| Compound | Symmetry | Method | Remark | Result |
|---|---|---|---|---|
| Y₃Cu | P4/mmm | r2SCAN | - | mean Bader charge (Y) 0.61 e; mean Bader charge (Cu) -1.84 e |
| Bi₂Se₃(0001) [R-3m] contacted by MoSi₂(101) [I4/mmm] | - | r2SCAN+rVV10 with HSE06 band edges | this method failed a lab check: a barrier's change between two metals on one substrate | hole barrier 0.87 eV |
| Cs2NaCrF6 | Fm-3m | PBEsol+DMFT | - | largest lasting moment of a d shell in the paramagnet 2.933 μB; largest instantaneous moment of a d shell 3.014 μB |
| PdZn | C2/m | r2SCAN | - | formation energy -0.53 eV per atom |